formula; space group; system; method; remark; result
rock-salt CaO; Fm-3m; Na on Ca's site, in the growth that favours it most; r2SCAN with HSE06 band edges; further charges may be stable; "charge-state 0 formation energy (EF at the VB maximum) 0.91 eV; charge-state -1 formation energy (EF at the VB maximum) 1.72 eV"
ZrNBr; Pmmn; -; r2SCAN+rVV10 shifted to the HSE06 gap; -; "refractive index na at 589 nm 2.55; index of refraction for b-polarized light (589 nm) 2.42; index of refraction for c-polarized light (589 nm) 2.20"